With AM05, we obtain for ZrPdAuSn [F$\bar{4}$3m] a unit-cell volume (16 atoms) of 293.7 Å³.

With r2SCAN, we obtain for RuCoAl$_2$ [Cmmm] a unit-cell volume (8 atoms) of 98.77 Å³ and a volume per atom of 12.35 Å³.

With r2SCAN+rVV10, we obtain for Tl$_2$HgSnSe$_4$ [C222] a unit-cell volume of 460.0 Å³, a number of atoms in the cell of 16 and a volume per atom of 28.75 Å³.

With r2SCAN, we obtain for Sm$_{12}$Sc$_{14}$Pt$_7$ [Fm$\bar{3}$] a unit-cell volume of 6558 Å³, a number of formula units Z of 8 and a volume per atom of 24.84 Å³.

Calculations on Au$_2$VSb [I4/mmm] with r2SCAN+rVV10 yield a unit-cell volume of 147.3 Å³ and a number of atoms in the cell of 8.

Calculations on Pt$_3$Cu$_3$Al$_2$ [R$\bar{3}$m] with PET-OMat-S (machine-learned potential) yield a unit-cell volume (hexagonal axes) of 345.7 Å³, a number of atoms in the cell of 24 and a volume per atom of 14.40 Å³.

Calculations on MgNi$_3$ [R$\bar{3}$m] with r2SCAN yield a unit-cell volume (hexagonal axes) of 452.5 Å³ and a number of atoms in the cell of 36.

Calculations on Li$_4$ZrTiN$_4$ [P2] with HSE06 yield a unit-cell volume of 94.00 Å³ and a number of atoms in the cell of 10.

Calculations on LiHfPtAl [F$\bar{4}$3m] with LDA yield a unit-cell volume of 237.3 Å³, a number of formula units Z of 4 and a volume per atom of 14.83 Å³.

Calculations on Sn5Si3 [Cm] with r2SCAN yield a unit-cell volume (16 atoms) of 465.2 Å³.

With r2SCAN, we obtain for Ga$_6$N$_2$As$_3$Sb [Pmm2] a unit-cell volume (Z = 1) of 229.0 Å³.

Calculations on MoIr$_5$ [P2/m] with r2SCAN yield a unit-cell volume (Z = 1) of 86.21 Å³.

Calculations on ScZnIn$_2$ [P4/mmm] with r2SCAN yield a unit-cell volume of 81.00 Å³, a number of formula units Z of 1 and a volume per atom of 20.25 Å³.

With AM05, we obtain for CdZn$_4$SSe$_4$ [R3m] a unit-cell volume (hexagonal axes) of 708.8 Å³ and a number of formula units Z of 3.

With PBE, we obtain for Be$_2$ScAlO$_5$ [Cc] a unit-cell volume of 330.1 Å³ and a number of atoms in the cell of 36.

With optPBE-vdW, we obtain for Ga$_3$AlP$_2$Sb$_2$ [Pmm2] a unit-cell volume (8 atoms) of 203.5 Å³.

Calculations on body-centered tetragonal In with optB88-vdW yield a unit-cell volume of 55.14 Å³ and a number of atoms in the cell of 2.

With LDA, we obtain for siderite (FeCO$_3$) a unit-cell volume (hexagonal axes) of 266.7 Å³ and a number of atoms in the cell of 30.

With PET-MAD-S 1.6 (machine-learned potential), we obtain for Hg$_3$CdTe$_4$ [P$\bar{4}$3m] a unit-cell volume of 283.6 Å³ and a number of formula units Z of 1.

With optB86b-vdW, we obtain for Cs$_3$PdBr [Cmcm] a unit-cell volume (Z = 4) of 931.8 Å³.

With PBEsol, we obtain for Ag$_4$PdNiSn$_2$ [P$\bar{4}$m2] a unit-cell volume (8 atoms) of 134.1 Å³.

Calculations on FePt$_5$Ga$_2$ [Cmmm] with r2SCAN yield a unit-cell volume (Z = 2) of 235.0 Å³.

With PBEsol+D3(BJ), we obtain for LuSbO$_3$ [R3m] a unit-cell volume (hexagonal axes) of 240.6 Å³ and a number of atoms in the cell of 15.

Calculations on CaBe$_2$N$_2$ [I4/mcm] with r2SCAN yield a unit-cell volume (Z = 4) of 209.6 Å³.

Calculations on SrCd2Sb2 [P-3m1] with r2SCAN+rVV10 yield a unit-cell volume (5 atoms) of 151.1 Å³ and a volume per atom of 30.21 Å³.

Calculations on NbPO5 [Cc] with SevenNet-l3i5 (machine-learned potential) (remark: doubtful: the cell's symmetry or starting geometry may have kept it from a lower structure) yield a unit-cell volume (28 atoms) of 333.1 Å³.

Calculations on SrH2Cl4 [Fdd2] with r2SCAN yield a unit-cell volume (Z = 8) of 1244 Å³.

With r2SCAN+rVV10, we obtain for Sr$_2$Pd$_2$In [C2/c] a unit-cell volume (Z = 4) of 504.8 Å³.

Calculations on NaO [C2/m] with AM05 yield a unit-cell volume (8 atoms) of 113.0 Å³ and a volume per atom of 14.13 Å³.

With PBEsol, we obtain for AuCu2In [P-3m1] a unit-cell volume of 63.10 Å³ and a number of formula units Z of 1.

With PBE, we obtain for HfZr$_4$Se$_{10}$ [I4/m] a unit-cell volume of 731.3 Å³ and a number of atoms in the cell of 30.

Calculations on SiSn [P63mc] with PBEsol yield a unit-cell volume of 107.5 Å³, a number of atoms in the cell of 4 and a volume per atom of 26.88 Å³.